1. tetragonal Ir$_2$CaGe$_2$ in I4/mmm, tetragonal: LDA calculated bandgap 0.0 eV